MnNi2Ga3 [#123] | r²SCAN | net moment 0.53 μB per atom